Crystal & Space group & Case & Theory & Remark & Result \\
\hline
(110) baddeleyite-type HfO$_2$ surface & - & 7.2 Å film & HSE06 & - & surface ionisation energy 7.01 eV \\
(201) monoclinic CsTl$_3$Se$_2$ surface & C2/m & - & r2SCAN & - & surface ionisation energy 3.28 eV \\
calcite-type AlBO3 & R-3c & (10-14) surface & r2SCAN & - & surface ionisation energy 7.83 eV \\
(001) monoclinic ordered FeSe$_{1.5}$S$_{0.5}$ surface & Pm & S-terminated, with Fe beneath, from the bulk band edges & r2SCAN & - & surface ionisation energy 5.08 eV \\
(11$\bar{2}$0) rhombohedral Rb$_3$Cr(OH)$_6$ surface & R$\bar{3}$c & terminated by 2 Rb, with 2 O beneath, from the bulk band edges & r²SCAN+U & - & surface ionisation energy 3.55 eV \\
(10$\bar{2}$) monoclinic C$_6$N$_4$ surface & P2$_1$/c & - & r²SCAN+D4 & - & surface ionisation energy 8.34 eV \\
(10$\bar{1}$1) rhombohedral NaTmS$_2$ surface & R$\bar{3}$m & terminated by a half-occupied layer of Na, with S beneath, from the bulk band edges & r2SCAN & 4f levels left out & surface ionisation energy 5.39 eV \\
Bi3ScSe6 & P21/m & (100) surface, ending in BiSe over Se, from the bulk band edges & HSE06 & - & surface ionisation energy 4.84 eV \\
MgCu2SiTe3S & Cm & (001) facet, outermost layer half a layer of Cu, subsurface 2 Te, from the bulk band edges & HSE06 & - & surface ionisation energy 5.04 eV \\
PbHf(BO3)2 & R-3 & (0001) surface & r2SCAN & - & surface ionisation energy 5.42 eV \\
(010) monoclinic AgCdAlTe$_3$ surface & Cm & 11.1 Å film & r²SCAN+D4 & - & surface ionisation energy 5.42 eV \\
(11$\bar{1}$) beta-Zn$_2$P$_2$O$_7$ surface & C2/m & terminated by a half-occupied layer of O, with a half-occupied layer of O and P beneath, from the bulk band edges & HSE06 & - & surface ionisation energy 10.12 eV \\
(130) orthorhombic Sr$_2$CdAs$_2$ surface & Cmc2$_1$ & - & r2SCAN & - & surface ionisation energy 3.46 eV \\
(001) monoclinic RbCrO$_3$Cl surface & P2$_1$/c & O-terminated, with RbCrCl beneath, from the bulk band edges & HSE06 & - & surface ionisation energy 8.50 eV \\
Ba3SrCa2Te6 & C2/m & (100) surface, ending in Te over BaCaTe, from the bulk band edges & r²SCAN+rVV10 & - & surface ionisation energy 4.72 eV \\
(010) triclinic BaBi$_6$O$_4$(PO$_4$)$_4$ surface & P$\bar{1}$ & terminated by a half-occupied layer of O, with a half-occupied layer of O, P, a half-occupied layer of O and O beneath, from the bulk band edges & r2SCAN & - & surface ionisation energy 8.83 eV \\
(001) tetragonal ordered Mg$_{0.2}$Hg$_{0.8}$S surface & I$\bar{4}$m2 & terminated by a half-occupied layer of Hg, with S and Mg beneath, from the bulk band edges & HSE06 & - & surface ionisation energy 6.09 eV \\
AgP15 & P-1 & (1-10) surface, ending in AgP3 over 2 P, from the bulk band edges & HSE06 & - & surface ionisation energy 5.37 eV \\
(011) orthorhombic CuAlTeSe surface & I2$_1$2$_1$2$_1$ & Cu-terminated, with Se beneath, from the bulk band edges & HSE06 & - & surface ionisation energy 5.58 eV \\
SrGaAlTe4 & P4/nbm & (110) surface, ending in half a plane of Sr over Te, from the bulk band edges & r²SCAN+rVV10 & - & surface ionisation energy 4.18 eV \\
(100) monoclinic Dy$_4$B$_4$O$_{11}$F$_2$ surface & C2/c & O-terminated, with B$_2$O beneath, from the bulk band edges & HSE06 & 4f levels left out & surface ionisation energy 8.37 eV \\
Li2Mo3Se4 & P-1 & (100) surface & r2SCAN & - & surface ionisation energy 4.01 eV \\
Ca3(BO3)2 & R-3c & (0001) surface & r2SCAN & - & surface ionisation energy 5.46 eV \\
(010) monoclinic CaAl$_2$O$_4$ surface & P2$_1$/m & - & r²SCAN+rVV10 & - & surface ionisation energy 5.63 eV \\
(111) monoclinic Y$_2$CoF$_8$ surface & C2/m & terminated by 2 F, with F beneath, from the bulk band edges & HSE06 & - & surface ionisation energy 7.48 eV \\
(0001) trigonal BaBi$_2$O$_6$ surface & P$\bar{3}$1m & terminated by a half-occupied layer of Ba, with 3 O beneath, from the bulk band edges & HSE06 & - & surface ionisation energy 6.05 eV \\
(112) tetragonal ordered Mg$_{0.5}$Cd$_{0.5}$Te surface & P$\bar{4}$m2 & - & r2SCAN & - & surface ionisation energy 5.84 eV \\
(10$\bar{1}$1) skutterudite Co$_2$Ge$_3$S$_3$ surface & - & Ge$_2$S$_2$-terminated, with GeS$_2$ beneath, from the bulk band edges & HSE06 & - & surface ionisation energy 5.05 eV \\
(110) tetragonal ordered Rb$_{0.8}$K$_{0.2}$I surface & I4/mmm & 14.5 Å film & PBEsol & - & surface ionisation energy 5.64 eV \\
HgGaTeI & - & two-dimensional crystal & r²SCAN+D4 & doubtful & ionisation energy 5.72 eV \\
In4Sn3O12 & P1 & (10-4) surface, ending in O over 4 O, from the bulk band edges & HSE06 & - & surface ionisation energy 7.89 eV \\
(010) orthorhombic Ag$_2$CuPTeSe$_3$ surface & Pmn2$_1$ & - & r2SCAN & - & surface ionisation energy 4.83 eV \\